Simulation summary

Calculations on Hf2Se3S in Pmn21 (at 600 K) with r²SCAN+rVV10 yield a lattice thermal conductivity (a) of 5.1 W/(m K), a lattice thermal conductivity (b) of 4.4 W/(m K) and a lattice thermal conductivity (c) of 0.75 W/(m K). Calculations on monoclinic hafnium oxide in P21/c (evaluated at temperature T = 600 K) with r2SCAN yield a lattice thermal conductivity of 6.0 W/(m K), an isotopically pure lattice thermal conductivity of 6.0 W/(m K), a lattice thermal conductivity in 100 nm grains of 4.8 W/(m K), a lattice thermal diffusivity of 1.8 mm²/s, an isochoric heat capacity of 3.31 MJ/(m³ K) and a heat capacity weighted anharmonic linewidth percent of frequency of 3.2.